Calculations on ThRu₄P₁₂ (space group Im-3, No. 204) with r²SCAN yield a bulk modulus B of 178 GPa.